First-principles data

| Compound | Symmetry | Method | γ [mJ/(mol K²)] |
|---|---|---|---|
| Pt$_3$YGe | P4mm, no. 99 | PBEsol with the coupling to phonons | 6.45 |